r2SCAN+U predicts that NaNiF3 (Pnma) has a rms displacement at 298 K (Na, a) of 0.109 Å, a rms displacement at 298 K (Na, b) of 0.131 Å, a rms displacement at 298 K (Na, c) of 0.116 Å, a rms displacement at 298 K (Ni, a) of 0.073 Å, a rms displacement at 298 K (Ni, b) of 0.075 Å and a rms displacement at 298 K (Ni, c) of 0.077 Å.
DFT-r2SCAN gives orthorhombic GaScSr2S5 (Cmc21) an elastic constant (C44) of 26.0 GPa, an elastic constant (C55) of 40.6 GPa and an elastic constant (C66) of 34.6 GPa.
DFT-r2SCAN predicts that tetragonal GaRhRuNb (I-4m2) has a volume of 14.7 Å³/atom.
DFT-r2SCAN gives cubic double perovskite strontium magnesium molybdenum oxide an energy of formation of -2.89 eV/atom.
r2SCAN shifted to the HSE06 gap predicts that monoclinic potassium gallium sulfate (C2/m) has a refractive index at 589 nm (nearly perpendicular to the bc plane) of 1.58, a refractive index at 589 nm (along b) of 1.59 and a refractive index at 589 nm (at 9° from c) of 1.61.
r2SCAN+rVV10 gives rhombohedral BaLi4As2 (R-3m) a bulk modulus of 38 GPa.
r2SCAN shifted to the HSE06 gap predicts that RaSr2In6O12 (P-6) has a refractive index at long wavelengths of 2.00, an electronic permittivity of 3.99, a refractive index at 589 nm of 2.05, a birefringence at long wavelengths of 0.035, a birefringence at 589 nm of 0.034 and a Abbe number of 27.
HISS gives LaPd2Si (R-3m) a lowest optical phonon at the zone centre (negative if imaginary) of 81.32 cm⁻¹.
DFT-r2SCAN predicts that tetragonal Al3NiCoRu (P4mm) has a density of states within about 0.2 eV of the Fermi level of 0.345 states/eV per atom.
DFT-r2SCAN gives VCrPd14 (P4/mmm) an electrons per atom (filled shells, V 3d) of 3.6, a band centre from the Fermi level (filled shells, V 3d) of -2.09 eV, an electrons per atom (filled shells, Cr 3d) of 4.8, a band centre from the Fermi level (filled shells, Cr 3d) of -1.83 eV, an electrons per atom (filled shells, Pd 4d) of 9.3 and a band centre from the Fermi level (filled shells, Pd 4d) of -2.70 eV.
r2SCAN+rVV10 predicts that C34H22F4 (P-1) has a hole mass (at 5° from [01−1]) of 0.64 m_e, a hole mass (at 4° from [1−10]) of 4.2 m_e and a hole mass (at 15° from [111]) of 7.7 m_e.
r2SCANh predicts that rhombohedral CaScAuB3C3Bi (R3) has a density of 5.84 g/cm³ and an energy above competing phases of 154 meV/atom.
DFT-HSE06 predicts that LiSbSeS (Pnma) has a calculated band gap of 2.12 eV.
r2SCAN+rVV10 predicts that the (111) surface of Ba3AlO (Pm-3m) (ending in Ba3Al over O) has a work function of 2.89 eV.
GW (G₀W₀@r2SCAN) predicts that tetragonal Zn2LiRbO3 (P42/mnm) has a calculated band gap of 4.38 eV.
DFT-PBEsol predicts that tetragonal SnHg2Pd5 (P4/mmm) has a net moment of 0.00 μB/atom.
DFT-r2SCAN gives Heusler GaTiRu2 (Fm-3m) a bulk modulus of 232 GPa.
HISS gives rhombohedral ordered YTe0.5S0.5 (R3m) (remark: doubtful: the average over energy may be far from the value at the Fermi level itself, and can even change the other way) a density of states within about 0.2 eV of the Fermi level of 0.136 states/eV per atom.
DFT-HSE06 predicts that hexagonal SnGaTi4 (P-6m2) (remark: doubtful: it includes the strain energy of another functional's geometry) has an energy of formation of -0.39 eV/atom.
r2SCAN+rVV10 gives orthorhombic Zr2VCN2 (Imm2) a volume of 11.2 Å³/atom.
r2SCAN+rVV10 shifted to the HSE06 gap predicts that rhombohedral GdGePO (R-3m) has a refractive index at 589 nm (across c) of 3.88 and a refractive index at 589 nm (along c) of 3.31.
DFT-r2SCAN predicts that orthorhombic cadmium(II) sulfate (Cmcm) has a mean static permittivity of 8.9, a mean polar phonon of 41 meV and a mean phonon of 58 meV.
r2SCAN with HSE06 band edges gives Li_i in anti-bixbyite trimagnesium diarsenide (in the growth limit that most favours this defect) a formation energy with Fermi level at valence band top (charge +1) of -1.48 eV and a formation energy with Fermi level at valence band top (charge 0) of 0.54 eV.
r2SCAN+rVV10 predicts that Re_Ge (site 1 of 2) in orthorhombic germanium(IV) selenide (Fdd2) (on 1 of 12 sublattice sites) has a calculated widest gap near the Fermi level of 0.659 eV and a calculated gap between filled and empty levels of 0.659 eV. In the lab, undoped GeSe2 (amorphous) shows an optical gap of 2.25 eV.